With LAK, we obtain for Ta₄AuHgC₂ in P6̄m2, No. 187 a cell volume V (Z = 1) of 125.0 Å³.
With GGA-PBEsol, we obtain for Hf₂N₂O in P3̄m1, No. 164 a cell volume (Z = 1) of 57.78 Å³.
With rev-vdW-DF2, we obtain for Ge₂Ti₂Te₅ in P3̄m1, No. 164 a volume of the conventional unit cell of 233.5 Å³ and a number of formula units Z of 1.
With r²SCAN, we obtain for Co₃GeSi₂ in P2₁, No. 4 a cell volume (Z = 4) of 264.5 Å³ and a volume per atom of 11.02 Å³.
With PET-OMAD-S (machine-learned potential), we obtain for Pb₃SnMgTe₅ in R3m, No. 160 a unit cell volume (hexagonal axes) of 942.8 Å³, a number of formula units Z of 3 and a volume per atom of 31.43 Å³.
With r2SCAN+rVV10, we obtain for SnO₂ in I4̄2d, No. 122 a cell volume V (12 atoms) of 249.7 Å³.
Calculations on Sc₄CNSe₂ in P2/m, No. 10 with PET-OMAD-S (machine-learned potential) yield a unit cell volume of 122.9 Å³, a number of formula units Z of 1 and a volume per atom of 15.36 Å³.
With PET-MAD-S 1.6 (machine-learned potential), we obtain for BePbAs₂ in R3m, No. 160 a unit-cell volume (hexagonal axes, Z = 3) of 285.1 Å³.
Calculations on Cu2Ga3Sn in Cmmm with PET-OMAD-S (machine-learned potential) yield a unit cell volume of 198.5 Å³, a number of atoms in the cell of 12 and a volume per atom of 16.54 Å³.
Calculations on MoIr₃Si₅ in P3m1, No. 156 with r2SCAN+rVV10 yield a unit cell volume of 140.7 Å³ and a number of atoms in the cell of 9.
With HSE, we obtain for CuGaS2 in R-3m a cell volume V (hexagonal axes) of 233.3 Å³, a number of formula units Z of 3 and a volume per atom of 19.44 Å³.
Calculations on MnRu₃ in Pmmn, No. 59 with PET-OMat-S (machine-learned potential) yield a conventional cell volume (Z = 2) of 105.0 Å³.
With PW91, we obtain for CoNiSi₂ in Pmn2₁, No. 31 a conventional cell volume (8 atoms) of 96.62 Å³.
Calculations on TiMn2Al in Fm-3m with GGA-PBEsol yield a unit-cell volume of 203.2 Å³, a number of formula units Z of 4 and a volume per atom of 12.70 Å³.
With r2SCAN+D3(BJ)-ATM, we obtain for CaAg2SiSTe3 in Cm a cell volume of 459.7 Å³ and a number of atoms in the cell of 16.
Calculations on Mg₂GaBiO₆ in R3, No. 146 with r²SCAN yield a cell volume (hexagonal axes, 30 atoms) of 328.1 Å³ and a volume per atom of 10.94 Å³.
With r²SCAN, we obtain for Li₂Mg₃SnP₄ in I4̄2m, No. 121 a unit cell volume (20 atoms) of 421.0 Å³.
With GGA-PBE, we obtain for KLaHf₂O₆ in Fm3̄m, No. 225 a volume of the unit cell (40 atoms) of 562.7 Å³.
Calculations on Tl₂AuCuO₂ in C2/m, No. 12 with GGA-PBEsol yield a unit-cell volume of 252.7 Å³ and a number of atoms in the cell of 12.
With PBE+U, we obtain for Mn₃AsF₁₂ in Im3̄m, No. 229 a cell volume (Z = 2) of 516.8 Å³.
With HSE, we obtain for Cu₂CdSiS₄ in I4̄2m, No. 121 a conventional cell volume (Z = 2) of 311.0 Å³.
With DFT-LDA, we obtain for NaCl-type ZnSe a unit-cell volume of 142.7 Å³ and a number of formula units Z of 4.
Calculations on rock-salt ScAs in Fm3̄m, No. 225 with GGA-PBEsol yield a unit cell volume of 158.6 Å³ and a number of atoms in the cell of 8.
Calculations on Ga₂B₃As₃Sb₂ in Imm2, No. 44 with r²SCAN yield a cell volume V of 378.8 Å³ and a number of formula units Z of 2.